Simulation summary

1. platinum triiodide [C2/c, monoclinic]: r2SCAN+rVV10 with HSE06 band edges n type limit below conduction band -0.36 eV
2. Ba3Si2As4 [C2/c]: r2SCAN+rVV10 with HSE06 band edges n type limit below conduction band -0.46 eV